compound & symmetry & functional & result \\
\hline
Pb6WO6(BO3)2 & #63 & r²SCAN+rVV10 & hole effective mass along the a axis 0.64 m₀; effective mass of holes in the c direction 1.1 m₀; m*h,b 2.5 m₀ \\
KAg(SO4)2 & #2 & r²SCAN shifted to the HSE06 gap & n(0) 2.17; electronic dielectric constant 4.70; index of refraction n for 589 nm light 3.05; Δn(λ → ∞) 0.865; Δn(589 nm) 2.278; absorption threshold for vertical transitions at α = 1 μm⁻¹ 2.18 eV \\